* orthorhombic yttrium orthoniobate (space group Cmc21): HSE06 Debye temperature from elastic constants 516.2 K
* rhombohedral MgCd6SeTe6 (space group R3m): PBEsol Debye temperature from elastic constants 166.4 K
* PbB2SiO6 (space group R-3): HSE06 Debye temperature from elastic constants 530.5 K
* CoCu (space group R-3m): MEAM (force field) Debye temperature from elastic constants 408.9 K
* tetragonal Sc2Ir4SnGe (space group P4/mmm), superlattice with 1/1 periodicity: PBEsol Debye temperature from elastic constants 346.2 K
* orthorhombic Na2AgCl3 (space group Immm): PBE0 Debye temperature from elastic constants 234.5 K
* tetragonal Ta2Ge (space group I4/mmm): PBEsol Debye temperature from elastic constants 336.4 K
* tetragonal MgCd2ZnSe4 (space group P-42m): PBEsol Debye temperature from elastic constants 211.5 K
* La3Hg2Sn4 (space group C2/m): PBEsol Debye temperature from elastic constants 201.9 K
* tetragonal Pb4MgSeTe4 (space group I4/mmm): PBEsol Debye temperature from elastic constants 192.8 K
* orthorhombic YAgS2 (space group Pmm2): PBEsol Debye temperature from elastic constants 284.0 K, mean carrier speed at the Fermi energy 3.186 10⁵ m/s
* rhombohedral SrIrCuZn (space group R3m): PBEsol Debye temperature from elastic constants 233.0 K